Calculated properties

VMoRuPt [Pmmm]; r2SCAN; ρ × λ (worst axis): 7.22 ×10⁻¹⁶ Ω m²
NaAgGa₂S₄ [I4̄2m]; r2SCAN; computed band gap: 1.72 eV
Y2ScSi6 [P6/mmm]; TM; computed band gap: 0.00 eV
ordered LaNi₂Ga₁.₅Al₀.₅ [P4̄m2]; r2SCAN; La 5d orbital occupancy per atom: 2.2; DOS-weighted average of E − EF over occupied La 5d states: -2.59 eV; La 4f orbital occupancy per atom: 0.2; DOS-weighted average of E − EF over occupied La 4f states: -1.68 eV; Ni 3d orbital occupancy per atom: 8.9; DOS-weighted average of E − EF over occupied Ni 3d states: -1.85 eV
NiRhPtAl [I4̄m2]; r2SCAN+SOC; Ni orbital magnetic moment (spin quantization axis along c): 0.077 Bohr magnetons; Pt orbital magnetic moment (spin quantization axis along c): 0.052 Bohr magnetons; orbital contribution to the Pt magnetic moment with spins oriented along the a axis: 0.039 Bohr magnetons
ordered Y₂Se₀.₂₅S₀.₇₅ [R3̄m]; r2SCAN+rVV10 (remark: metallic, and in good metals electrons carry most of the heat); K/G: 2.30; vl: 4.65 km s⁻¹; transverse sound velocity: 2.44 km s⁻¹; average sound velocity: 2.73 km s⁻¹; Debye temperature (ΘD): 273 K; lower limit of lattice thermal conductivity: 0.60 W m-1 K-1
SrCu₇Zn₅ [Imm2]; r2SCAN; intensity reflection coefficient at 450 nm: 61 %; intensity reflection coefficient at 550 nm: 74 %; intensity reflection coefficient at 633 nm: 79 %; intensity reflection coefficient at 650 nm: 79 %
Y6AsTe5 [C2/m]; r2SCAN+rVV10; L*: 50; CIELAB a*: 12; b* (CIELAB color): 0.00; metric chroma C*ab: 12